First-principles data

According to r2SCAN+D3(BJ), C26H16O2 (P2_1/c) has a volume of the conventional unit cell of 843.0 Å³ and a number of atoms in the cell of 88.
According to PET-OMAD-S (machine-learned potential), anatase-type tin dioxide (I4_1/amd) has a unit cell volume of 164.7 Å³ and a number of atoms in the cell of 12.